Task: estimate the rVV10 result for hafnium ditelluride [#186] (+2% biaxial strain in the (0001) plane, other dimensions held).
Answer: softest optical mode frequency at q = 0 (negative if unstable) 14.88 1/cm

Task: estimate the MACE-MPA-0 (machine-learned potential) result for Sr2PdPtAs2 [#7].
Answer: softest optical mode frequency at q = 0 (negative if unstable) 55.88 1/cm

Q: What does PET-OMAD-S+D3(BJ) (machine-learned potential) give for kesterite copper zinc germanium sulfide [#82] (+2% biaxial strain in the (100) plane)?
A: The softest optical mode frequency at q = 0 (negative if unstable) is 75.76 1/cm.

Q: What does HSEsol give for CsLiMnTe2 [#119] (+0.8% biaxial strain in the (001) plane) (remark: not the ground state)?
A: The softest optical mode frequency at q = 0 (negative if unstable) is 49.34 1/cm.

Task: estimate the HSE03 result for ZnPd2Cu [#225] (-0.8% biaxial strain in the (110) plane).
Answer: softest optical mode frequency at q = 0 (negative if unstable) 152.6 1/cm

Task: estimate the r²SCAN result for SrMg2Bi2 [#139] (+1% biaxial strain in the (001) plane).
Answer: softest optical mode frequency at q = 0 (negative if unstable) 42.93 1/cm

Task: estimate the SevenNet-l3i5 (machine-learned potential) result for Sr3Fe2O5 [Immm].
Answer: softest optical mode frequency at q = 0 (negative if unstable) 63.35 1/cm

Task: estimate the SevenNet-0 (machine-learned potential) result for ordered PbS0.25Se0.5Te0.25 [#65].
Answer: softest optical mode frequency at q = 0 (negative if unstable) 31.12 1/cm

Q: What does PET-OMat-S (machine-learned potential) give for Sr2AgSb [R-3m]?
A: The softest optical mode frequency at q = 0 (negative if unstable) is 63.68 1/cm.

Q: What does PBEsol give for IrCoCuAl [F-43m]?
A: The softest optical mode frequency at q = 0 (negative if unstable) is 166.5 1/cm.

Task: estimate the PBEsol result for ordered AlP0.4Sb0.6 [#119].
Answer: softest optical mode frequency at q = 0 (negative if unstable) 52.44 1/cm

Task: estimate the PBEsol result for Ba2BiTaO6 [#12].
Answer: softest optical mode frequency at q = 0 (negative if unstable) 61.91 1/cm, relative permittivity εr (electronic contribution, averaged over directions) 5.680 and mean long-wavelength refractive index 2.383